Al1 C1 (space group P6_3/mmc) | DFT-PBEsol | unit-cell volume (Z = 2) 45.47 Å³
Fe1 In1 Mn2 (space group F-43m) | DFT-r2SCAN (remark: not the ground state) | unit-cell volume (Z = 4) 250.4 Å³
Cu2 Hg1 O4 Rb4 (space group Pmna) | r2SCAN+U | unit-cell volume 1005 Å³ | number of formula units Z 4 | volume per atom 22.83 Å³
As2 B2 In3 P3 (space group Imm2) | r2SCAN+rVV10 | unit-cell volume (20 atoms) 404.0 Å³
Ag1 Al1 (space group Cmme) | DFT-PBEsol | unit-cell volume 258.6 Å³ | number of formula units Z 8
Cr2 Mn1 N1 Sn1 (space group P4/mmm) | DFT-r2SCAN | unit-cell volume (Z = 1) 69.50 Å³
PrSbTe (space group P4/nmm) | DFT-PBEsol | unit-cell volume (6 atoms) 175.7 Å³ | volume per atom 29.28 Å³
Co1 Ni2 Pt1 Rh4 (space group Cm) | DFT-PBEsol | unit-cell volume (Z = 2) 203.8 Å³
Al1 Ga4 P5 (space group R3m) | PET-MAD-S 1.6+D3(BJ) (machine-learned potential) | unit-cell volume (hexagonal axes) 599.7 Å³ | number of atoms in the cell 30 | volume per atom 19.99 Å³
Cd1 Rh2 Sm2 (space group P4/mbm) | DFT-r2SCAN | unit-cell volume (10 atoms) 217.8 Å³ | volume per atom 21.78 Å³
LaZrO2 (space group R-3m) | SevenNet-l3i5 (machine-learned potential) | unit-cell volume (hexagonal axes, Z = 3) 179.6 Å³
Sb4As2Se3 (space group C2/m) | SevenNet-l3i5 (machine-learned potential) (remark: doubtful: it relaxed to a cell whose proportions differ from the given one's by over 8%) | unit-cell volume 547.5 Å³ | number of atoms in the cell 18
Pd1 Pt1 Si1 (space group F-43m) | DFT-r2SCAN | unit-cell volume (12 atoms) 184.5 Å³ | volume per atom 15.37 Å³
Al5 Co1 Ru1 Ta1 (space group Pmm2) | MACE-MPA-0 (machine-learned potential) (remark: doubtful: it relaxed to a cell whose proportions differ from the given one's by over 8%) | unit-cell volume (8 atoms) 115.1 Å³
Cr1 I1 Mn1 Te2 (space group Pnma) | DFT-r2SCAN | unit-cell volume 570.6 Å³ | number of atoms in the cell 20 | volume per atom 28.53 Å³
Hg1 Pb1 Se1 Sn2 Te3 (space group Amm2) | SevenNet-0 (machine-learned potential) | unit-cell volume (16 atoms) 516.8 Å³